DFT results

According to r²SCAN+SOC, SrCaMg2Cl8 (P2/m) has a spin-orbit-induced spin splitting in the valence band of 0.00 meV, a valence-band spin-splitting constant of 0.00 eV Å, an energy separation of the spin-split conduction bands of 0.00 meV and a CB spin-splitting coefficient α of 0.00 eV Å.

According to r²SCAN+SOC, NaCaZnScSi4O12 (C2) has a spin-orbit-induced spin splitting in the valence band of 4 meV and an energy separation of the spin-split conduction bands of 0.00 meV.

At the r²SCAN+SOC level, Ag3Bi3SnS8 (R-3m, rhombohedral) shows a spin-orbit-induced spin splitting in the valence band of 0.00 meV, a valence-band spin-splitting constant of 0.00 eV Å, an energy separation of the spin-split conduction bands of 0.00 meV and a CB spin-splitting coefficient α of 0.00 eV Å.

According to r²SCAN+SOC, KAgLaCl5 (C2/c, monoclinic) has a spin-orbit-induced spin splitting in the valence band of 0.00 meV, a valence-band spin-splitting constant of 0.00 eV Å, an energy separation of the spin-split conduction bands of 0.00 meV and a CB spin-splitting coefficient α of 0.00 eV Å.

At the r²SCAN+SOC level, C7H6N4S (P-1, triclinic) shows a spin-orbit-induced spin splitting in the valence band of 0.00 meV, a valence-band spin-splitting constant of 0.00 eV Å, an energy separation of the spin-split conduction bands of 0.00 meV and a CB spin-splitting coefficient α of 0.00 eV Å.

According to r²SCAN+SOC, Rb2CuVS4 (Fddd, orthorhombic) has a spin-orbit-induced spin splitting in the valence band of 0.00 meV, a valence-band spin-splitting constant of 0.00 eV Å, an energy separation of the spin-split conduction bands of 0.00 meV and a CB spin-splitting coefficient α of 0.00 eV Å.

According to r²SCAN+SOC, Lu5As2O10Cl (C2/m, monoclinic) has a spin-orbit-induced spin splitting in the valence band of 0.00 meV, a valence-band spin-splitting constant of 0.00 eV Å, an energy separation of the spin-split conduction bands of 0.00 meV and a CB spin-splitting coefficient α of 0.00 eV Å.

At the r²SCAN+SOC level, CsAlSi3O8 (P-1, triclinic) shows a spin-orbit-induced spin splitting in the valence band of 0.00 meV, a valence-band spin-splitting constant of 0.00 eV Å, an energy separation of the spin-split conduction bands of 0.00 meV and a CB spin-splitting coefficient α of 0.00 eV Å.

According to r²SCAN+SOC, BaSnS3 (Cmcm, orthorhombic) has a spin-orbit-induced spin splitting in the valence band of 0.00 meV, a valence-band spin-splitting constant of 0.00 eV Å, an energy separation of the spin-split conduction bands of 0.00 meV and a CB spin-splitting coefficient α of 0.00 eV Å.

At the r²SCAN+SOC level, K2TlBO3 (Pmmn, orthorhombic) shows a spin-orbit-induced spin splitting in the valence band of 0.00 meV, a valence-band spin-splitting constant of 0.00 eV Å, an energy separation of the spin-split conduction bands of 0.00 meV and a CB spin-splitting coefficient α of 0.00 eV Å.

According to r²SCAN+SOC, BaHfSi3O9 (P-6c2, hexagonal) has a spin-orbit-induced spin splitting in the valence band of 4 meV and an energy separation of the spin-split conduction bands of 0.00 meV.

At the r²SCAN+SOC level, (C6H12N10)Cl2 (P-1, triclinic) shows a spin-orbit-induced spin splitting in the valence band of 0.00 meV, a valence-band spin-splitting constant of 0.00 eV Å, an energy separation of the spin-split conduction bands of 0.00 meV and a CB spin-splitting coefficient α of 0.00 eV Å.